DFT results

compound	symmetry	method	result
GeSbS	#52	r²SCAN+rVV10	field gradient Vzz (Sb) -19.3 ×10²¹ V/m²; field gradient's asymmetry (Sb) 0.24; quadrupole coupling size (Sb) 254 MHz; highest NQR line (Sb) 75.3 MHz; field gradient Vzz (S) -15.8 ×10²¹ V/m²; field gradient's asymmetry (S) 0.49
LaCo2Ru	R3m	DFT (r2SCAN)	field gradient Vzz (La) -14.1 ×10²¹ V/m²; field gradient's asymmetry (La) 0.00; quadrupole coupling size (La) 70.3 MHz; highest NQR line (La) 15.1 MHz; field gradient Vzz (Ru) 8.68 ×10²¹ V/m²; field gradient's asymmetry (Ru) 0.00
K2SbCl5	P21/c	r²SCAN+rVV10	field gradient Vzz (Sb) -14.9 ×10²¹ V/m²; field gradient's asymmetry (Sb) 0.12; quadrupole coupling size (Sb) 196 MHz; highest NQR line (Sb) 58.5 MHz
La$_5$Co$_2$	#15	DFT (r2SCAN)	field gradient Vzz (Co) 11.2 ×10²¹ V/m²; field gradient's asymmetry (Co) 0.13; quadrupole coupling size (Co) 114 MHz; highest NQR line (Co) 24.4 MHz
BaIrAgGa2	P4/mmm	DFT (r2SCAN)	field gradient Vzz (Ba) 2.62 ×10²¹ V/m²; field gradient's asymmetry (Ba) 0.00; quadrupole coupling size (Ba) 15.0 MHz; highest NQR line (Ba) 7.48 MHz; field gradient Vzz (Ag) -26.6 ×10²¹ V/m²; field gradient's asymmetry (Ag) 0.00
V$_4$Zn$_5$	#139	DFT (r2SCAN)	field gradient Vzz (V) -2.54 ×10²¹ V/m²; field gradient's asymmetry (V) 0.25; quadrupole coupling size (V) 3.20 MHz; highest NQR line (V) 0.680 MHz
Ti$_2$At$_3$Cl$_3$	#189	r²SCAN+rVV10	field gradient Vzz (Cl) -6.33 ×10²¹ V/m²; field gradient's asymmetry (Cl) 0.36; quadrupole coupling size (Cl) 12.5 MHz; highest NQR line (Cl) 6.38 MHz
Zr$_3$V$_3$N	#227	DFT (r2SCAN)	field gradient Vzz (Zr) -8.00 ×10²¹ V/m²; field gradient's asymmetry (Zr) 0.48; quadrupole coupling size (Zr) 34.1 MHz; highest NQR line (Zr) 9.81 MHz; field gradient Vzz (N) 0.41 ×10²¹ V/m²; field gradient's asymmetry (N) 0.59
Ca6N2Te3	I4/mmm	r²SCAN+rVV10	field gradient Vzz (N) -0.36 ×10²¹ V/m²; field gradient's asymmetry (N) 0.00; quadrupole coupling size (N) 0.178 MHz; highest NQR line (N) 0.133 MHz
Hf2ZrPd4P4	Pm	DFT (r2SCAN)	field gradient Vzz (Zr) -2.88 ×10²¹ V/m²; field gradient's asymmetry (Zr) 0.13; quadrupole coupling size (Zr) 12.2 MHz; highest NQR line (Zr) 3.66 MHz
Cu$_2$RhTeO$_6$	#2	r²SCAN+U	field gradient Vzz (Rh) 5.42 ×10²¹ V/m²; field gradient's asymmetry (Rh) 0.50; field gradient Vzz (Te) 10.6 ×10²¹ V/m²; field gradient's asymmetry (Te) 0.93
Li2YbVF8	I-4	r²SCAN+U	field gradient Vzz (V) 0.37 ×10²¹ V/m²; field gradient's asymmetry (V) 0.00; quadrupole coupling size (V) 0.469 MHz; highest NQR line (V) 0.100 MHz
Ba$_{12}$Ag$_6$Sn	#204	DFT (r2SCAN)	field gradient Vzz (Ba) 3.87 ×10²¹ V/m²; field gradient's asymmetry (Ba) 0.88; quadrupole coupling size (Ba) 22.1 MHz; highest NQR line (Ba) 12.4 MHz; field gradient Vzz (Ag) 7.95 ×10²¹ V/m²; field gradient's asymmetry (Ag) 0.61
Ti5Pt6Cu	Immm	DFT (r2SCAN)	field gradient Vzz (Cu) 0.55 ×10²¹ V/m²; quadrupole coupling size (Cu) 2.93 MHz; highest NQR line (Cu) 1.48 MHz
LiPbNpCl6	P-31c	r²SCAN+U	field gradient Vzz (Cl) 5.75 ×10²¹ V/m²; field gradient's asymmetry (Cl) 0.82; quadrupole coupling size (Cl) 11.4 MHz; highest NQR line (Cl) 6.29 MHz
DyCuSn	#194	DFT (r2SCAN)	field gradient Vzz (Cu) 4.03 ×10²¹ V/m²; field gradient's asymmetry (Cu) 0.00; quadrupole coupling size (Cu) 21.4 MHz; highest NQR line (Cu) 10.7 MHz; field gradient Vzz (Sn) 3.23 ×10²¹ V/m²; field gradient's asymmetry (Sn) 0.00
K2BaOsO5	Immm	DFT (r2SCAN)	field gradient Vzz (K) -2.92 ×10²¹ V/m²; field gradient's asymmetry (K) 0.26; quadrupole coupling size (K) 4.25 MHz; highest NQR line (K) 2.15 MHz; field gradient Vzz (Ba) 14.1 ×10²¹ V/m²; field gradient's asymmetry (Ba) 0.12
Ag$_2$ZnAlF$_7$	#74	DFT (r2SCAN)	field gradient Vzz (Zn) -2.12 ×10²¹ V/m²; field gradient's asymmetry (Zn) 0.11; quadrupole coupling size (Zn) 6.25 MHz; highest NQR line (Zn) 1.87 MHz; field gradient Vzz (Al) 0.42 ×10²¹ V/m²; field gradient's asymmetry (Al) 0.26
ScNb2Mn9	C2/m	DFT (r2SCAN)	field gradient Vzz (Sc) -0.98 ×10²¹ V/m²; field gradient's asymmetry (Sc) 0.48; quadrupole coupling size (Sc) 5.23 MHz; highest NQR line (Sc) 1.09 MHz; field gradient Vzz (Nb) -1.94 ×10²¹ V/m²; field gradient's asymmetry (Nb) 0.91
Pt$_2$FeAl	#59	DFT (r2SCAN)	field gradient Vzz (Fe) -0.29 ×10²¹ V/m²; field gradient Vzz (Al) -0.24 ×10²¹ V/m²; field gradient's asymmetry (Al) 0.62; quadrupole coupling size (Al) 0.842 MHz; highest NQR line (Al) 0.237 MHz
Eu2RhAl4Ge2	I4/mmm	DFT (r2SCAN)	field gradient Vzz (Eu) 3.87 ×10²¹ V/m²; field gradient's asymmetry (Eu) 0.00; quadrupole coupling size (Eu) 84.5 MHz; highest NQR line (Eu) 25.4 MHz; field gradient Vzz (Rh) -2.02 ×10²¹ V/m²; field gradient's asymmetry (Rh) 0.00
K3Y3HfSe8	R-3m	r²SCAN+rVV10	field gradient Vzz (Hf) 0.31 ×10²¹ V/m²; field gradient's asymmetry (Hf) 0.00; quadrupole coupling size (Hf) 25.5 MHz; highest NQR line (Hf) 5.46 MHz
HfPt8Cu2	C2/m	DFT (r2SCAN)	field gradient Vzz (Cu) 0.95 ×10²¹ V/m²; field gradient's asymmetry (Cu) 0.80
Sr$_4$Cu$_3$Zn	#25	DFT (r2SCAN)	field gradient Vzz (Zn) 3.65 ×10²¹ V/m²; field gradient's asymmetry (Zn) 0.90; quadrupole coupling size (Zn) 10.8 MHz; highest NQR line (Zn) 2.89 MHz